Computed values

r2SCAN meta-GGA run on Zn4In2Ga5 (space group C2/m) finished: energy above the hull (EAH) = 62 meV atom⁻¹, E_coh per atom = 2.20 eV per atom, total DOS at the Fermi energy = 0.35 per eV per atom, bare electronic specific heat coefficient γ = 9.0 mJ/(mol K²), ρ = 6.68 g/cm³